First-principles data

DFT-r2SCAN gives Ca2 Ga2 Ni1 (space group #12) a states at the Fermi level per eV per atom of its element (Ca 3d) of 0.38, a states at the Fermi level per eV per atom of its element (Ni 3d) of 0.50, a states at the Fermi level per eV per atom of its element (Ga 4s) of 0.036 and a states at the Fermi level per eV per atom of its element (Ga 4p) of 0.70.
DFT-r2SCAN gives Mg1 Pd1 Pt1 (space group #194) an absorption of a small sphere in water (400 to 700 nm) of 19 μm²/μm³ and an absorption of a small sphere in water (700 to 1350 nm) of 5.4 μm²/μm³.
DFT-r2SCAN predicts that La4Ir2Sn (space group Cmcm) has a permittivity at 633 nm (ε1) of 4.1 and a permittivity at 633 nm (ε2) of 16.
DFT-r2SCAN gives In1 Ir4 Sc5 (space group #123) an interband ε2 (0.5 eV) of 42, an interband ε2 (0.75 eV) of 51, an interband ε2 (1 eV) of 57, an interband ε2 (1.25 eV) of 47, an interband ε2 (1.5 eV) of 29 and an interband ε2 (2 eV) of 13.